r2SCAN gives Ta2CoRhGe2 (space group Pm, monoclinic) a volume of the conventional unit cell of 391.2 Å³, a number of formula units Z of 4 and a volume per atom of 16.30 Å³. r2SCAN predicts that ordered Hf0.5Ti0.5SnS4 (space group C2/m, monoclinic) has a volume of the conventional unit cell (24 atoms) of 544.2 Å³ and a volume per atom of 22.67 Å³. r2SCAN+rVV10+SOC gives NaYO2 (space group P63/mmc) a volume of the conventional unit cell of 110.8 Å³ and a number of atoms in the cell of 8. r2SCAN+U predicts that KNi3(PO4)(P2O7) (space group P21/c, monoclinic) has a volume of the conventional unit cell (Z = 4) of 808.6 Å³.